DFT results

ZrV0.5Mn0.5P in Pnma, random alloy / r²SCAN / V/N: 15 A^3/atom